At the r²SCAN+rVV10 level, Tl2Cd3(CN2)4 [C2/m] shows a total magnetic moment per atom of 0.00 μB per atom.
At the r²SCAN level, Mn3Pd3P2 [P-62m] shows a total magnetic moment per atom of 1.54 μB per atom.
At the r²SCAN level, Bi4MnS7 [C2/m] shows a total magnetic moment per atom of 0.00 μB per atom.
According to r²SCAN+rVV10, ZnZrNI3 [Pmmn] has a total magnetic moment per atom of 0.00 μB per atom.